HSE predicts that europous oxide [Fm-3m] has a Eu spin moment of 6.78 μB. Measurements on it find an ordered moment of 6.9 μB (rock salt, for Eu).